Simulation summary

Measurements on CrB2 (P6/mmm) find a work function of 3.36 eV. With r²SCAN, we obtain for a (20-23)-oriented chromium diboride surface [P63/mmc, hexagonal] (ISPIN = 1) a work function of 4.3 eV.

Calculations on the (001) surface of SrIrO4 [Pbcm] (ending in SrO over O) with r²SCAN yield a work function of 3.1 eV.

Calculations on a (011)-oriented ScTiCo2Si2 surface [P21/c, monoclinic] with r²SCAN yield a work function of 3.6 eV.

With r²SCAN, we obtain for a (0001)-oriented Ca3Rh4Al12 surface [P63/mmc, hexagonal] (Ca3Al4-terminated, with 3 Al beneath) a work function of 3.7 eV.

Calculations on a (310)-oriented Eu3Ag2 surface [P4/mbm, tetragonal] (Ag-terminated, with 2 Eu beneath) with r²SCAN yield a work function of 2.8 eV.

With GGA-PBEsol, we obtain for the (100) surface of Zr2Co2Sn [Cmmm] (7.7 Å film) a work function of 4.0 eV.

Calculations on a (100) surface slab of V3C (≈8-Å-thick layer) with GAM (remark: doubtful) yield a work function of 4.0 eV.

With r²SCAN, we obtain for a (110)-oriented ordered Hg0.2Cd0.8O surface [I4/m, tetragonal] (terminated by a half layer of HgO, with CdO beneath) a work function of 5.1 eV.

Calculations on the (021) surface of ScNiAl2 [Cmcm] (no spin) with r²SCAN yield a work function of 3.9 eV.

Calculations on a (001) film of ZrIn2 (about 14 Å thick) with GGA-PBEsol yield a work function of 3.9 eV.

Calculations on a (110)-oriented Cr2As surface [P4/nmm, tetragonal] (CrAs-terminated, with Cr beneath) with r²SCAN yield a work function of 4.4 eV.

With r2SCAN+SOC, we obtain for the (11-20) surface of BaPtZn [P-6m2] (4.4 Å film) a work function of 2.6 eV.

Calculations on a (210)-oriented HfFeNi4 surface [F-43m, cubic] with r²SCAN yield a work function of 4.2 eV.

In experiments on Mo2C (phase not stated), the work function is 4.74 eV. Calculations on the (10-10) surface of Mo2C [P-31m] (ending in half a plane of Mo2C over Mo2C) with r²SCAN yield a work function of 3.9 eV.

With r²SCAN, we obtain for a (213)-oriented Mo5B3 surface [I4/mcm, tetragonal] a work function of 4.4 eV.

With r²SCAN, we obtain for the (001) surface of V2Fe2C3 [C2/m] a work function of 4.0 eV.

Calculations on the (131) surface of V2B3 [Cmcm] (ending in B over B and VB) with r²SCAN yield a work function of 4.7 eV.

With r²SCAN, we obtain for a (10-12)-oriented hP12-tungsten diboride surface (W-terminated, with B beneath) a work function of 4.7 eV.

With r²SCAN, we obtain for a (100)-oriented Dy2Au2In surface [P4/mbm, tetragonal] (In-terminated, with Au beneath) a work function of 4.3 eV.

With r2SCAN+SOC, we obtain for a 2D form of Ta2AgF12 [P-1, triclinic] (2 monolayers) a work function of 8.8 eV.

With r²SCAN, we obtain for a (001)-oriented Ag2RuF8 surface [C2/m, monoclinic] (AgF2-terminated, with 2 F beneath) a work function of 7.2 eV.

Calculations on the (100) surface of Cu2IrO5 [C2/c] with r²SCAN yield a work function of 6.1 eV.

Calculations on the (10-10) surface of WFe2 [P63/mmc] (ending in W2Fe over 2 Fe) with r²SCAN yield a work function of 4.5 eV.

With r²SCAN, we obtain for a (001)-oriented Fe5CoGe6 surface [P2/m, monoclinic] (terminated by a half layer of FeGe, with Ge and FeCo beneath) a work function of 4.5 eV.

With r²SCAN, we obtain for a (310)-oriented Ti3Co5B2 surface [P4/mbm, tetragonal] (Ti2Co2B2-terminated, with Ti beneath) a work function of 4.2 eV.

With r2SCAN+rVV10, we obtain for a (110)-oriented Sc3GaO surface [Pm-3m, cubic] a work function of 2.9 eV.

Calculations on a (11-20)-oriented NiAuSnSb surface [P3m1, trigonal] (film thickness 10.3 Å) with HISS+SOC yield a work function of 4.8 eV.

Calculations on a (130)-oriented TbNiIn2 surface [Cmcm, orthorhombic] (ISPIN = 1) with r2SCAN+rVV10 yield a work function of 3.9 eV.

With r²SCAN, we obtain for a (001)-oriented BaSc4RuIr3 surface [P4/nmm, tetragonal] a work function of 2.3 eV.

Calculations on a (100)-oriented Cs2TcBr4I2 surface [I4/mmm, tetragonal] (film thickness 3.9 Å) with r²SCAN yield a work function of 5.4 eV.

Calculations on a (100)-oriented Ni2PtGa3 surface [P212121, orthorhombic] (ISPIN = 1) with r²SCAN yield a work function of 4.5 eV.

With r²SCAN, we obtain for a (010)-oriented NiPt2 surface [Pnma, orthorhombic] a work function of 5.1 eV.